DFT (r2SCAN) gives SrLaC4 (I4_1/amd) a minimum plasma energy over polarizations of 2.95 eV, a ratio of the second-largest to the largest principal plasma energy of 1, an integrated solar absorptance A_sol of an optically flat surface of 49 %, a visible light transmittance of a film 10 nm thick of 94 %, a plasmonic quality factor −ε1/ε2 at 633 nm of 1.12 and an optical reflectivity at a wavelength of 633 nm of 31 %.

r2SCAN+rVV10 predicts that Li4CuZnGe2 (P-4m2) has a minimum plasma energy over polarizations of 5.37 eV, a ratio of the second-largest to the largest principal plasma energy of 1 and an integrated solar absorptance A_sol of an optically flat surface of 44 %.

DFT (r2SCAN) gives LiCa3La3Mg6Au8Te6 (P4/nmm) (wavelength: 633, thickness: 10) a minimum plasma energy over polarizations of 0.04 eV, a ratio of the second-largest to the largest principal plasma energy of 1, an optical reflectivity at a wavelength of 633 nm of 65 %, a plasmonic quality factor −ε1/ε2 at 633 nm of 0.89, a L* colour parameter of 81 and an a* (+ red, − green) of -1.

DFT (r2SCAN) gives K12WO6 (P-3) a minimum plasma energy over polarizations of 0.15 eV, a ratio of the second-largest to the largest principal plasma energy of 1, an integrated solar absorptance A_sol of an optically flat surface of 38 %, a visible light transmittance of a film 10 nm thick of 97 %, a plasmonic quality factor −ε1/ε2 at 633 nm of 4.16 and an optical reflectivity at a wavelength of 633 nm of 78 %.

DFT (r2SCAN) gives CuZnS2 (P3m1) a minimum plasma energy over polarizations of 2.75 eV, a ratio of the second-largest to the largest principal plasma energy of 1, an integrated solar absorptance A_sol of an optically flat surface of 55 %, a visible light transmittance of a film 10 nm thick of 91 %, a plasmonic quality factor −ε1/ε2 at 633 nm of 0.00 and an optical reflectivity at a wavelength of 633 nm of 11 %.

DFT (r2SCAN) predicts that Cu2In6O5Br5 (Pmmn) has a minimum plasma energy over polarizations of 0.31 eV, a ratio of the second-largest to the largest principal plasma energy of 0.98, an integrated solar absorptance A_sol of an optically flat surface of 71 %, a plasmonic quality factor −ε1/ε2 at 555 nm of 0.00 and an optical reflectivity at a wavelength of 555 nm of 13 %.

DFT (PBEsol) gives ScNi2Al (Fm-3m) (wavelength: 633, thickness: 10) a minimum plasma energy over polarizations of 5.37 eV, a ratio of the second-largest to the largest principal plasma energy of 1, an optical reflectivity at a wavelength of 633 nm of 41 %, a plasmonic quality factor −ε1/ε2 at 633 nm of 0.00, a L* colour parameter of 71 and an a* (+ red, − green) of -1.

r2SCAN+rVV10 gives K3C4S (R-3m) a minimum plasma energy over polarizations of 0.10 eV, a ratio of the second-largest to the largest principal plasma energy of 1, an integrated solar absorptance A_sol of an optically flat surface of 67 %, a visible light transmittance of a film 10 nm thick of 91 %, a plasmonic quality factor −ε1/ε2 at 1064 nm of 2.54 and an optical reflectivity at a wavelength of 1064 nm of 61 %.

r2SCAN+D4 gives Y2Hg9Ge4F24 (P-1) (wavelength: 633, thickness: 10) a minimum plasma energy over polarizations of 0.00 eV, a ratio of the second-largest to the largest principal plasma energy of 0.99, an optical transmission window width above the lowest-energy plasmon of 3.66 eV, an optical reflectivity at a wavelength of 633 nm of 46 %, a plasmonic quality factor −ε1/ε2 at 633 nm of 1.47 and a L* colour parameter of 72.